DFT results

| compound | symmetry | method | remark | result |
|---|---|---|---|---|
| Fe₃CoAl₄ | P1, #1 | DFT (r2SCAN) | - | largest atomic moment 2.64 μB; magnetisation 0.00 T; size of the spin polarisation at Fermi level 0.00 % |
| Zr₃₅Ti₃₆CoAl₃₆ | R3̄m, #166 | DFT (r2SCAN) | the magnetic order is undecided | largest atomic moment 1.91 μB; magnetisation 0.01 T; size of the spin polarisation at Fermi level 2 % |
| CrTiN2 | R-3m | DFT (r2SCAN) | - | largest atomic moment 2.23 μB; magnetisation 0.65 T; size of the spin polarisation at Fermi level 81 %; lead of parallel spins over the best other order 132 meV per magnetic atom |
| FeTi₂O₅ | Cmcm, #63 | r2SCAN+U | - | largest atomic moment 3.40 μB; magnetisation 0.00 T; lead of parallel spins over the best other order -13 meV per magnetic atom |
| Ba₁₆MnHf₇O₃₂ | P4/mmm, #123 | DFT (r2SCAN) | - | largest atomic moment 2.56 μB; magnetisation 0.00 T; lead of parallel spins over the best other order -2 meV per magnetic atom |
| MnCoP | Pnma, #62 | DFT (r2SCAN) | - | largest atomic moment 3.14 μB; size of the spin polarisation at Fermi level 48 %; lead of parallel spins over the best other order 50 meV per magnetic atom |
| ScV2Ga4 | I4/mmm | DFT (r2SCAN) | - | largest atomic moment 1.57 μB; magnetisation 0.00 T; size of the spin polarisation at Fermi level 0.00 %; lead of parallel spins over the best other order -115 meV per magnetic atom |
| In₃₆TcTe₁₇Se₁₈ | P3m1, #156 | r2SCAN+rVV10 | the magnetic order is undecided | largest atomic moment 2.66 μB; magnetisation 0.02 T; lead of parallel spins over the best other order -1 meV per magnetic atom |
| Al₂CrO₅ | Cmcm, #63 | hybrid DFT (HSE06) | - | largest atomic moment 1.60 μB; magnetisation 0.00 T; lead of parallel spins over the best other order -6 meV per magnetic atom |
| FeTa3N6 | C2/m | r2SCAN+rVV10 | - | largest atomic moment 3.22 μB; magnetisation 0.00 T; size of the spin polarisation at Fermi level 0.00 %; lead of parallel spins over the best other order -194 meV per magnetic atom |
| YMnCo4 | P-6m2 | DFT (r2SCAN) | - | largest atomic moment 3.27 μB; magnetisation 1.30 T; size of the spin polarisation at Fermi level 50 %; lead of parallel spins over the best other order 109 meV per magnetic atom |
| Ca₂GdO₃ | P3̄m1, #164 | hybrid DFT (HSE06) | the magnetic order is undecided | largest atomic moment 7.00 μB; magnetisation 0.00 T; lead of parallel spins over the best other order -28 meV per magnetic atom |